DFT-r2SCAN gives RhPt (space group Pm3̄m, #221) (remark: without LO-TO splitting) a maximum zone-center phonon frequency (no LO-TO splitting) of 167 cm-1. DFT-r2SCAN predicts that a NaCuTe₂(1 0 2) slab (space group P4/nmm, #129) has an electron work function of 4.8 eV. DFT-r2SCAN gives Sr₃Pt₄Ge₂ (space group C2/m, #12) a CIE L* of 74, an a* of 1, a CIELAB b* of 2 and a CIELAB chroma C* of 3. DFT-r2SCAN predicts that Ag₂AuZn (space group I4/mmm, #139) has an interband imaginary permittivity ε″ at 3 eV of 3.4 and an interband imaginary permittivity ε″ at 5 eV of 3.7. r²SCAN+rVV10 gives La₅SnTe₄ (space group I4/m, #87) a real relative permittivity (n² − k²) at 633 nm of 4.1 and an imaginary relative permittivity (2nk) at 633 nm of 7.4. DFT-r2SCAN gives a single platinum impurity atom in anti-CdI2-type tantalum hemicarbide (remark: it replaces Ta; with a chemical potential of -0.64 eV for the replaced atom) a solution energy relative to the elemental solute of 1.69 eV. GAM predicts that the (110) surface of AgCu4 (space group I4/mmm) (5.6 Å film) (remark: doubtful: it includes the strain energy of another functional's geometry) has a surface formation energy of 1.1 J m-2. DFT-r2SCAN predicts that Ca₂RuGa₂ (space group Immm, #71) has a mean Bader atomic volume of calcium of 14.8 Å3, a mean Bader atomic volume of ruthenium of 31.4 Å3 and a mean Bader atomic volume of gallium of 24.5 Å3. HSE06 with spin–orbit coupling predicts that the silicon/Si₀.₈₇₅Ge₀.₁₂₅ heterojunction on a (110) Si substrate has an E_c(Si₀.₈₇₅Ge₀.₁₂₅) - E_c(Si) of 0.0326 eV, an E_v(Si) - E_v(Si₀.₈₇₅Ge₀.₁₂₅) of -0.139 eV, a theoretical band gap of Si of 1.12 eV and a theoretical band gap of Si₀.₈₇₅Ge₀.₁₂₅ of 1.02 eV. DFT-r2SCAN predicts that SrMgAgGa₂ (space group Imm2, #44) has an absorption cross section per particle volume (C_abs/V) for a small sphere immersed in water, 400 to 700 nm of 16 μm²/μm³ and an absorption cross section per particle volume (C_abs/V) for a small sphere immersed in water, 700 to 1350 nm of 6.8 μm²/μm³. DFT-HSE06 gives the (001) surface of Sb2S3 (space group P-1) (ending in S over S and Sb, from the bulk band edges) a surface EA of 3.5 eV. DFT-r2SCAN predicts that Fr₂Tl₃Pb (space group C2/c, #15) has a g(E_F) of 0.39 per eV per atom.